Simulation summary

| Formula | Symmetry | Theory | Result |
|---|---|---|---|
| Na3VSeS3 | Cmc21 | r2SCAN+rVV10 | cell volume (Z = 4) 706.6 Å³ |
| Al3P2As | I-4m2 | DFT-HSE06 | unit-cell volume 254.7 Å³; number of formula units Z 2 |
| lanthanum yttrium gallium oxide (LaY2GaO6) | P3m1 | DFT-r2SCAN | cell volume V 133.1 Å³; number of formula units Z 1 |
| La-Pt-Al compound La2Pt3Al | R-3m | DFT-PBE | unit cell volume (hexagonal axes, 18 atoms) 364.7 Å³; volume per atom 20.26 Å³ |
| TiSiC2 | P3m1 | DFT-r2SCAN | unit cell volume 46.67 Å³; number of atoms in the cell 4 |
| CsBaCO3F | P-6m2 | SevenNet-0 (machine-learned potential) | unit cell volume 144.1 Å³; number of formula units Z 1 |
| Li3Ta8Co8Ga3Sn5 | R3m | DFT-r2SCAN | unit cell volume (hexagonal axes) 1235 Å³; number of atoms in the cell 81 |
| Hf-Cd compound Hf3Cd | R3m | DFT-r2SCAN | unit cell volume (hexagonal axes) 265.1 Å³; number of atoms in the cell 12 |